First-principles data

When BaMgAg₂V₂O₈ in P3̄, trigonal is calculated with DFT (PBEsol), the lowest zone-center optical phonon frequency (negative if imaginary) is 31.82 1/cm, the average high-frequency dielectric constant is 4.759, the long-wavelength index of refraction (isotropic average) is 2.182 and the birefringence Δn (ne − no) is -0.005.
When tin monotelluride in Cmcm, orthorhombic is calculated with optB88-vdW, the lowest zone-center optical phonon frequency (negative if imaginary) is 17.58 1/cm.
When AgCuZnSiSe₄ in I4̄, tetragonal (+0.5% isotropic strain within the (100) plane) is calculated with HSE12, the lowest zone-center optical phonon frequency (negative if imaginary) is 52.74 1/cm.
We ran DFT (PBEsol) on GaInSb2Te6 in Imm2 and found that its lowest zone-center optical phonon frequency (negative if imaginary) is 28.65 1/cm.
We ran DFT (PBEsol) on RaCd2Sb2 in P-3m1 (on the lattice of RaCd2As2) and found that its lowest zone-center optical phonon frequency (negative if imaginary) is 46.05 1/cm.
When Mg₃Mn₃Se₄Te₂ in P3m1, trigonal (+3% isotropic strain within the (0001) plane) is calculated with HSE06 hybrid DFT (remark: not the ground state), the lowest zone-center optical phonon frequency (negative if imaginary) is 25.90 1/cm.
We ran HISS on dicalcium stannate in Pbam, orthorhombic (+3% equibiaxial strain in (001), other strain components zero) and found that its lowest zone-center optical phonon frequency (negative if imaginary) is 99.70 1/cm.
When Sn5Ge4Si in Imm2 is calculated with DFT (PBEsol), the lowest zone-center optical phonon frequency (negative if imaginary) is 33.95 1/cm.
When alpha′-CoFe (-1.2% isotropic strain within the (110) plane) is calculated with r2SCAN meta-GGA, the lowest zone-center optical phonon frequency (negative if imaginary) is 278.2 1/cm.
When Sr₂ZnPbTe₄ in P2/m, monoclinic is calculated with r2SCAN meta-GGA, the lowest zone-center optical phonon frequency (negative if imaginary) is -66.81 1/cm.
When CaZrBi₂ in R3̄m, rhombohedral (+2.4% strain along the [11̄00] axis, no transverse cell relaxation) is calculated with DFT (PBEsol), the lowest zone-center optical phonon frequency (negative if imaginary) is 83.08 1/cm.
We ran PET-OMat-S (machine-learned potential) on Zr₆ZnP₂ in P6̄2m, hexagonal and found that its lowest zone-center optical phonon frequency (negative if imaginary) is 89.45 1/cm.